Calculated properties

We ran AM05 on Zn2SSe [I-42d] and found that its unit cell volume is 333.5 Å³, its number of formula units Z is 4 and its volume per atom is 20.84 Å³. When aluminum niobate (AlNbO4) [Cmmm] is calculated with r²SCAN, the unit cell volume (12 atoms) is 123.6 Å³. We ran PBEsol on Ru4Ir [R-3m] and found that its unit cell volume (hexagonal axes, 15 atoms) is 202.6 Å³ and its volume per atom is 13.51 Å³. When Al3B5N4As4 [Cm] is calculated with optB88-vdW, the unit cell volume (Z = 2) is 458.2 Å³. We ran r²SCAN on YPd3S4 [Pm-3n] and found that its unit cell volume (Z = 2) is 297.0 Å³. When Cs3Cu3As2 [R-3m] is calculated with HSE06, the unit cell volume (hexagonal axes, 24 atoms) is 747.3 Å³ and the volume per atom is 31.14 Å³. We ran r2SCAN+D4 on trigonal selenium and found that its unit cell volume (3 atoms) is 82.50 Å³. When MnFeO3 [C2] is calculated with PBE+U, the unit cell volume is 211.8 Å³ and the number of formula units Z is 4. When CsCuZrTe3 [Cmcm] is calculated with r²SCAN, the unit cell volume is 791.8 Å³ and the number of atoms in the cell is 24. We ran r²SCAN on Y2CN2O2 [P63/mmc] and found that its unit cell volume is 194.9 Å³ and its number of atoms in the cell is 14. When GeSc4Te7 [P-3m1] is calculated with rev-vdW-DF2, the unit cell volume (Z = 1) is 351.6 Å³. We ran r²SCAN on CaPt4In6 [P-6m2] and found that its unit cell volume (Z = 1) is 229.0 Å³. When Ir4P3N5 [P1] is calculated with HSE06, the unit cell volume (Z = 1) is 134.1 Å³. We ran r²SCAN on Mn5Ga2Al [I4/mmm] (remark: not the ground state; doubtful: it relaxed to a cell whose proportions differ from the given one's by over 8%) and found that its unit cell volume (16 atoms) is 222.9 Å³ and its volume per atom is 13.93 Å³. We ran r²SCAN on BaSr4Ca3 [P4/mmm] and found that its unit cell volume (8 atoms) is 414.3 Å³. When Ca4SnAs [P4/mmm] is calculated with PBEsol, the unit cell volume (6 atoms) is 186.1 Å³ and the volume per atom is 31.02 Å³. When PbMg5S2Se4 [Cm] is calculated with PBEsol, the unit cell volume is 638.0 Å³ and the number of formula units Z is 2. When YScAl2N4 [C2/m] is calculated with PET-OMat-S+D3(BJ) (machine-learned potential), the unit cell volume (Z = 2) is 168.4 Å³. We ran LDA on YInGeMoS8 [I-4m2] and found that its unit cell volume is 557.4 Å³ and its number of formula units Z is 2. We ran PBEsol on cubic zirconia and found that its unit cell volume (Z = 4) is 130.1 Å³ and its volume per atom is 10.84 Å³. We ran r²SCAN on tetragonal hafnium oxide and found that its unit cell volume (6 atoms) is 66.55 Å³ and its volume per atom is 11.09 Å³. When LaScO3 [P3m1] is calculated with r²SCAN, the unit cell volume (Z = 3) is 206.4 Å³. When YSc4In3N8 [Pm] is calculated with PBEsol, the unit cell volume (16 atoms) is 194.0 Å³. We ran PBEsol on CoFe [P-3m1] (remark: doubtful) and found that its unit cell volume is 40.64 Å³ and its number of formula units Z is 2.